[r2SCAN meta-GGA] monoclinic LiBiF4 [#14]: net moment = 0.00 μB/formula unit
[r2SCAN meta-GGA] Pd5GaSn2 [I4/mcm]: net moment = 0.00 μB/formula unit
[HISS] NiAg [Pmma] (remark: doubtful: the cell isn't fully relaxed; another spin order may be lower): net moment = 1.03 μB/formula unit
[HSE06 hybrid DFT] cubic La3Au3Bi4 [#220]: net moment = 0.00 μB/formula unit
[r2SCAN+rVV10] trigonal KMgAlWO6 [#149]: net moment = 0.00 μB/formula unit
[vdW-DF2] trigonal manganese gallium oxide [#164] (remark: not the ground state): net moment = 4.76 μB/formula unit
[r2SCAN+rVV10] orthorhombic RhCo4 [#71] (remark: another spin order may be lower): net moment = 8.30 μB/formula unit
[r2SCAN meta-GGA] tetragonal MnPt5Au2 [#139]: net moment = 5.59 μB/formula unit
[r2SCAN meta-GGA] tetragonal Y2Ni2Ga7Ge [#107]: net moment = 0.00 μB/formula unit
[r2SCAN+rVV10] orthorhombic Lu2OsCF2 [#71]: net moment = 0.00 μB/formula unit
[r2SCAN+rVV10] rhombohedral ZnScGaO4 [#160]: net moment = 0.00 μB/formula unit
[r2SCAN meta-GGA] SiPN3 [P21]: net moment = 0.00 μB/formula unit
[revTPSS] CrCu63 [Fm-3m] (remark: the magnetic order is undecided): net moment = 4.17 μB/formula unit
[r2SCAN meta-GGA] rhombohedral Ni2FeS3 [#148]: net moment = 2.00 μB/formula unit
[r2SCAN meta-GGA] rhombohedral Ac3Pt7Cu2 [#166]: net moment = 0.00 μB/formula unit
[r2SCAN+rVV10] trigonal YAgCd2Te4 [#156]: net moment = 0.00 μB/formula unit
[r2SCAN+rVV10] rhombohedral Pd3S8 [#148]: net moment = 0.00 μB/formula unit
[r2SCAN meta-GGA] monoclinic Ag2BeSiS4 [#7]: net moment = 0.00 μB/formula unit
[r2SCAN meta-GGA] monoclinic SnGeTe2 [#8]: net moment = 0.00 μB/formula unit
[r2SCAN meta-GGA] trigonal CuFeTeS [#156]: net moment = 0.00 μB/formula unit
[r2SCAN meta-GGA] GeSeS [Pmmn]: net moment = 0.00 μB/formula unit
[r2SCAN+U] Na2Mn3F12 [R-3] (remark: the magnetic order is undecided): net moment = 11.00 μB/formula unit
[r2SCAN meta-GGA] Sr2TaO4Cl [Pbcm]: net moment = 0.00 μB/formula unit
[r2SCAN meta-GGA] hexagonal Gd2Ga3Ge [#187]: net moment = 0.00 μB/formula unit
[r2SCAN meta-GGA] Be15SiB2C6 [Imm2]: net moment = 0.00 μB/formula unit
[HSE06 hybrid DFT] rhombohedral cadmium carbodiimide [#166]: net moment = 0.00 μB/formula unit
[r2SCAN+rVV10] tetragonal CeAuSb2 [#129]: net moment = 0.00 μB/formula unit
[r2SCAN meta-GGA] orthorhombic MgFe2Al5 [#58]: net moment = 2.99 μB/formula unit
[r2SCAN+rVV10] tetragonal CuAu3Ga2Al2Te8 [#81]: net moment = 0.00 μB/formula unit
[r2SCAN+rVV10] rhombohedral AuCrSe2 [#160]: net moment = 0.00 μB/formula unit
[r2SCAN meta-GGA] rhombohedral LaCoRh2Ga4 [#166]: net moment = 0.00 μB/formula unit
[HSE06+D3(BJ)] monoclinic VTiSe3Te [#8] (remark: another spin order may be lower): net moment = 1.47 μB/formula unit